Simulation summary

Within r²SCAN+D3(BJ)-ATM, C₁₀H₈Br₂Cl₂N₂Pd [P-1] is found to have a unit-cell volume (Z = 1) of 347.7 Å³ and a volume per atom of 13.91 Å³.